First-principles data

Crystal  Space group  Functional  Remark  Result
Au<sub>2</sub>MnGeSe<sub>4</sub>  I-42m  LDA  another spin order may be lower  net moment 4.80 μB/formula unit
Hf<sub>6</sub>O<sub>11</sub>S  P2<sub>1</sub>/c  r²SCAN  -  net magnetic moment 0.00 μB per formula unit
LiBO<sub>2</sub>  Pna2<sub>1</sub>  r²SCAN  -  net magnetic moment 0.00 μB/formula unit
K<sub>2</sub>TiSe<sub>3</sub> (potassium titanium selenide)  Cmcm  HSEsol  -  total magnetic moment 0.00 μB/formula unit
Sc<sub>2</sub>CrIr<sub>5</sub>B<sub>2</sub> (scandium chromium iridium boride)  P4/mbm  PBE  -  total magnetic moment 0.00 μB/formula unit
Co3PtSe8  C2/m  r²SCAN+rVV10  -  net magnetic moment 0.00 μB per formula unit
AgCuS (silver copper sulfide)  Cmcm  r²SCAN+rVV10  -  total magnetic moment 0.00 μB per formula unit
LiVO2  P63/mmc  r²SCAN  -  magnetic moment 0.00 μB/formula unit
MgHgO<sub>2</sub> (magnesium mercury oxide)  R-3m  r²SCAN+U  -  total spin moment 0.00 μB per formula unit
L12 Ni<sub>3</sub>In  -  MS2  -  total spin moment per formula unit 1.07 μB
Ca4CdCuO6  C2/m  r²SCAN  another spin order may be lower  magnetic moment 1.00 μB per formula unit
YGa(BO<sub>3</sub>)<sub>2</sub>  R-3  r²SCAN  -  net magnetic moment 0.00 μB per formula unit
Pb<sub>2</sub>Ti<sub>3</sub>O<sub>8</sub> (lead titanium oxide)  C2/m  r²SCAN  -  magnetic moment per formula unit 0.00 μB
TaVCrCo  I4/mmm  r²SCAN  doubtful; another spin order may be lower  magnetic moment 1.10 μB/formula unit
Ca<sub>2</sub>MnP<sub>2</sub>O<sub>9</sub>  C2/c  PBE+U  another spin order may be lower  total spin moment per formula unit 3.00 μB
PbNb<sub>6</sub>Te<sub>8</sub> (lead niobium telluride)  P-3  r²SCAN+rVV10  -  magnetic moment 0.00 μB per formula unit
Ca<sub>2</sub>OsBiO<sub>6</sub> (calcium osmium bismuth oxide)  R-3  TASK  another spin order may be lower  total magnetic moment 3.0 μB/formula unit
SrPd<sub>3</sub>O<sub>6</sub> (strontium palladium oxide)  Cmmm  r²SCAN  -  net magnetic moment 0.00 μB/formula unit
FeMn intermetallic  Pm-3m  HSE12  other calculations of this phase find no net moment  magnetic moment 7.49 μB per formula unit
Ga3Si6N11  P-62m  r²SCAN  -  total magnetic moment 0.00 μB per formula unit
NiVTeS<sub>3</sub>  P4mm  r²SCAN+rVV10  -  magnetic moment per formula unit 0.88 μB
Cs2RuCl5Br  I4mm  r²SCAN  another spin order may be lower  total magnetic moment per formula unit 2.00 μB
RbCaVI<sub>6</sub> (rubidium calcium vanadium iodide)  P312  HSE06  another spin order may be lower  net moment per formula unit 2.00 μB
SrNb2O3(PO4)2  R-3c  HSE06  -  total spin moment 0.00 μB/formula unit
SrCa2O3  P-3m1  HSE06  -  total magnetic moment 0.00 μB/formula unit
SrCd<sub>2</sub>In intermetallic  I4/mcm  r²SCAN  -  magnetic moment 0.00 μB/formula unit
ScCr<sub>8</sub>Ti<sub>7</sub>F<sub>48</sub> (scandium chromium titanium fluoride)  P-1  r²SCAN+U  the magnetic order is undecided  net magnetic moment 5.00 μB/formula unit
FeF<sub>2</sub> (iron fluoride)  P4<sub>2</sub>/mnm  PBEsol  not the ground state  magnetic moment 4.00 μB per formula unit
MnRhNiGe  F-43m  r²SCAN  -  net moment 4.89 μB/formula unit
KFeTiSe<sub>3</sub> (potassium iron titanium selenide)  P2<sub>1</sub>/m  r²SCAN  -  net moment 3.0 μB/formula unit
KBaPSe<sub>4</sub>  Pnma  r²SCAN+rVV10  -  magnetic moment 0.00 μB/formula unit
alpha-MgSO<sub>4</sub>  -  r²SCAN  -  total spin moment 0.00 μB per formula unit